Computed values

r2SCAN and r2SCAN+rVV10 predicts that Sb2Se2S [R3m] has a highest polar longitudinal frequency of 260 cm-1.
r2SCAN+rVV10 and HSE06 predicts that Ba₅Fe₄S₁₁ [Pmn2₁, orthorhombic] has a highest polar longitudinal frequency of 416 cm-1.
r2SCAN predicts that InAsO₃ [R3m, rhombohedral] has a highest polar longitudinal frequency of 759 cm-1.
PBEsol+U predicts that MnRhSnO6 [P42nm] has a highest polar longitudinal frequency of 729 cm-1.